Q: What does r²SCAN give for Li3ScTi4Co2Ni3Ge5 (C2) (temperature: 600, doping: 21)?
A: The complexity factor with 10²¹ electrons per cm³ at 600 K is 1.1, the ratio of the best axis's peak power factor with electrons at 600 K to the worst axis's at that doping is 3.5, the complexity factor with 10²¹ holes per cm³ at 600 K is 2.3 and the ratio of the best axis's peak power factor with holes at 600 K to the worst axis's at that doping is 1.1.